First-principles data

According to HSE06, tetragonal CuO₄Rh₂ has a hole mass in the heaviest direction of 3.2 m_e, a hole density of states mass of 4.7 m_e and an effective density of valence states at 300 K of 2.5e+20 per cm³.